When monoclinic Li4P2Se6 in C2/m is calculated with r2SCAN+D4, the net moment is 0.0 μB/atom.
When monoclinic intermetallic SrPr3Ni4 in P21/m is calculated with r2SCAN meta-GGA (remark: 4f moments left out), the net moment is 0.0 μB/atom.
We ran r2SCAN meta-GGA on orthorhombic lead bismuth oxybromide in Cmcm and found that its net moment is 0.0 μB/atom.
We ran r2SCAN meta-GGA on triclinic Cd2Al6Se2S9 in P1 and found that its net moment is 0.0 μB/atom.
When monoclinic calcium manganese oxide (Ca2Mn3O8) in C2/m is calculated with DFT (PBE), the net moment is 0.0 μB/atom.
We ran r2SCAN+rVV10 on triclinic As3PTeS4 in P-1 and found that its net moment is 0.0 μB/atom.
We ran DFT (PBE) on hexagonal vanadium(II) selenide in P63/mmc (remark: not the ground state) and found that its net moment is 1.1 μB/atom.
We ran r2SCAN meta-GGA on tetragonal platinum aluminum phosphide (Pt5AlP) in P4/mmm and found that its net moment is 0.0 μB/atom.
When rhombohedral thorium cobalt hydride (ThCoH5) in R32 is calculated with r2SCAN meta-GGA, the net moment is 0.0 μB/atom.
When YbIn in Pm-3m is calculated with r2SCAN meta-GGA, the net moment is 0.0 μB/atom.
We ran DFT (PBEsol) on cubic intermetallic PtTlBi in F-43m and found that its net moment is 0.0 μB/atom.
When NaCl-type yttrium monobismuthide is calculated with DFT (PBE), the net moment is 0.0 μB/atom.